Simulation summary

compound & symmetry & case & method & remark & result \\
\hline
ZnPt5Fe4 & P4/mmm, tetragonal & - & r2SCAN & - & Fe 3d PDOS at EF (states/eV/Fe atom) 0.82; Pt 5d PDOS at EF (states/eV/Pt atom) 0.23; Zn 3d PDOS at EF (states/eV/Zn atom) 0.008 \\
MnTa2Se4 & C2/m, monoclinic & ferromagnetic alignment & PBEsol & - & density of states within about 0.4 eV of the Fermi energy 0.465 states/eV per atom; spin polarization P close to the Fermi level 3.84 %; highest spin magnetic moment among all atomic sites 3.906 Bohr magnetons \\
Al3GaLa & I4mm, tetragonal & - & r2SCAN & - & formation enthalpy -0.47 eV atom⁻¹ \\
C10H7BrClNO & P-1, triclinic & - & r2SCAN+rVV10 & - & principal component of the electric field gradient at the chlorine site 34.5 ×10²¹ V/m²; Cl-site field-gradient asymmetry parameter 0.14; size of the Cl NMR quadrupolar coupling CQ 68.2 MHz; highest-frequency Cl NQR line 34.2 MHz \\
V3CS3 & P21/m, monoclinic & - & r2SCAN & - & average volume per atom 14.2 Å³ per atom \\
Zn3AuPt2 & P4/mmm, tetragonal & under 3 GPa pressure & HSE06 & - & lowest q = 0 optical phonon frequency ν_opt (minus sign if imaginary) 47.81 cm-1 \\
ZnCd2O3 & Imm2, orthorhombic & - & r2SCAN & - & K0 119 GPa \\
Ga12FeTb4 & Im-3m, cubic & - & r2SCAN & - & unscreened free-electron (Drude) plasma energy 4.08 eV; lowest plasmon energy 14.46 eV; −Re(ε)/Im(ε) at a wavelength of 633 nm 0.14; solar energy absorption of an opaque layer 34 %; VLT (10 nm film) 16 %; absorptive part ε2 of the interband dielectric function averaged from 800 to 2500 nm 52 \\
AlTcV & I4mm, tetragonal & - & r2SCAN & - & highest magnetic moment on any atom 1.01 Bohr magnetons; saturation magnetization 0.00 T; absolute DOS spin polarization at EF 0.00 %; min(E_non-FM) − EFM -44 meV per magnetic atom \\
La4SiTe3 & P2/c & - & r2SCAN+rVV10 & - & electronic density of states at the Fermi level N(EF) 0.43 per eV per atom \\
Co3Dy2Si5 & Ibam, orthorhombic & - & r2SCAN & - & mean Bader effective charge QB of Dy 1.58 e; mean Bader effective charge QB of Co -0.77 e; mean Bader effective charge QB of Si -0.17 e \\
FeSi-type GaPd & - & (1 1 0)-oriented surface, Ga termination above GaPd & r2SCAN & - & specific surface energy 1.32 J/m2 \\
Pr2(HPO3)3·H2O & P21/c, monoclinic & chlorine replacing oxygen (Cl_O), Wyckoff position 4e at (0.34, 0.12, 0.8) & HSE06 & 4f levels left out & (+1/-1) CTL above the VBM 4.81 eV; (+1/-1) CTL below the CBM 2.62 eV \\
Sn3Cd3La2 & Pmmm, orthorhombic & - & r2SCAN & - & Drude plasma frequency 4.71 eV; √⟨v_F²⟩ 6.85 ×10⁵ m/s; resistivity–mean free path product (ρλ) 16.4 ×10⁻¹⁶ Ω m²; lowest plasma frequency ωp 4.64 eV; maximum plasma frequency 4.84 eV; product of resistivity and electron mean free path along the most favourable axis 16.3 ×10⁻¹⁶ Ω m² \\
Ga3V2Nb & Cmmm, orthorhombic & - & r2SCAN & - & principal component of the electric field gradient at the niobium site 5.18 ×10²¹ V/m²; Nb-site field-gradient asymmetry parameter 0.00; size of the Nb NMR quadrupolar coupling CQ 40.1 MHz; highest-frequency Nb NQR line 6.68 MHz; principal component of the electric field gradient at the vanadium site 3.70 ×10²¹ V/m²; V-site field-gradient asymmetry parameter 0.31 \\
brown phase CuNd2BaO5 & - & - & r2SCAN & - & slope of ω(P) for the highest-energy phonon 5.9 cm-1/GPa; Gruneisen parameter of the highest phonon mode 1.21; lowest mode Grüneisen parameter γi, excluding modes below 50 cm-1 0.77; K 134 GPa \\
film of AlGaN2(100) on MoN(11-20) & - & - & r2SCAN+rVV10 & an idealized interface; this method failed its lab check & inverse interfacial capacitance density including ionic relaxation -0.3 m²/F; EOT increase with ions allowed to relax -0.1 angstrom \\
CuTe2I & P21/c & (100) surface, ending in I over Cu, from the bulk band edges & HSE06 & - & surface IP 6.28 eV \\
La6AsTe3S2 & C2/m, monoclinic & - & r2SCAN+rVV10 & - & shear modulus of elasticity 36.8 GPa; elastic modulus (E) 93.7 GPa; Poisson coefficient 0.27; D_calc 6.24 g/cm^3; incompressibility K 68.6 GPa; universal anisotropy 2.0 \\
SnBS3 & P21/c & - & r2SCAN+rVV10 shifted to the HSE06 gap & - & static index of refraction (electronic only) 2.72; ion-clamped dielectric constant 7.40; n at 589 nm 2.99; double refraction at long wavelengths 0.286; refractive-index anisotropy at 589 nm 0.416; direct optical absorption onset E_onset at 1 μm⁻¹ 2.61 eV \\
CuBeGaSe3 & Cm & Ga on Cu's site & r2SCAN with HSE06 band edges & further charges may be stable & ZPL (h⁺ capture at q = +1) 0.98 eV; lattice relaxation energy for hole capture by the +1 charge state 0.43 eV; mean phonon energy ħω for hole capture at q = +1 31 meV; lower bound to the Huang-Rhys S factor for hole capture at a centre in charge state +1 13.9; classical barrier for nonradiative hole capture in charge state +1 0.18 eV; photoluminescence peak energy for radiative recombination of a valence-band hole with the defect in charge state +1 0.56 eV \\
Ta3Mo5 & P4/mmm & - & PBEsol & - & formation enthalpy -0.18 eV atom⁻¹ \\
MnNa3F7 & Cm, monoclinic & - & r2SCAN+U & - & effective DOS Nv (T = 300 K) 3.8e+21 cm⁻³; energy offset ΔE to the next same-spin valence band 0.32 eV; absolute VBM↑–VBM↓ separation 0.01 eV \\
vacancy-ordered double perovskite PtRb2Br6 & Fm-3m, cubic & - & HSE06@PBE & - & calculated bandgap 2.14 eV \\